Simulation summary

According to DFT (PBEsol), In₂AsSb (space group P4̄m2) has a unit cell volume of 98.32 Å³ and a number of atoms in the cell of 4.

At the DFT (r2SCAN) level, Ca₃Y₂C₁₀ (space group C2/m) shows a unit cell volume (30 atoms) of 446.1 Å³.

According to optB86b-vdW, GaSb has a unit cell volume of 234.0 Å³ and a number of formula units Z of 4.

According to r²SCAN+rVV10, NaCaGeBr5 (space group C2/c) has a unit cell volume (32 atoms) of 1023 Å³.

At the DFT-LDA level, GaAlSb2 (space group P3m1) shows a unit cell volume of 112.0 Å³ and a number of formula units Z of 1.

At the PET-OMAD-S (machine-learned potential) level, Ge2SSe (space group R-3m) shows a unit cell volume (hexagonal axes) of 242.8 Å³ and a number of formula units Z of 3.

At the DFT (PBE) level, Er2CdS4 (space group Fd-3m) shows a unit cell volume (Z = 8) of 1411 Å³.

According to DFT (r2SCAN), YFeNi₄ (space group F4̄3m) has a unit cell volume (24 atoms) of 320.1 Å³.

According to vdW-DF-cx, Pr2PbO (space group P4/nmm) has a unit cell volume of 201.1 Å³ and a number of atoms in the cell of 8.

According to DFT-LDA, Al₂SeS (space group P6₃mc) has a unit cell volume (8 atoms) of 179.1 Å³ and a volume per atom of 22.39 Å³.

At the rev-vdW-DF2 level, (AsBr₃)(BrCl)₃ (space group R3) shows a unit cell volume (hexagonal axes, 30 atoms) of 951.6 Å³.

According to SevenNet-l3i5 (machine-learned potential), D03 Fe3Ga (space group Fm-3m) has a unit cell volume (Z = 4) of 190.9 Å³.

At the DFT (PBEsol) level, KNaPbHgCl₆ (space group R3) shows a unit cell volume (hexagonal axes) of 853.9 Å³ and a number of atoms in the cell of 30.

According to DFT-LDA, KCuCdS₂ (space group Cmme) has a unit cell volume of 433.9 Å³ and a number of formula units Z of 4.

At the DFT (r2SCAN) level, IrO₃ (space group Im3̄) shows a unit cell volume of 368.0 Å³, a number of atoms in the cell of 32 and a volume per atom of 11.50 Å³.

According to DFT (r2SCAN), Ag₈Mg₃Ga₄WF₂₈ (space group P1) has a unit cell volume of 568.5 Å³, a number of atoms in the cell of 44 and a volume per atom of 12.92 Å³.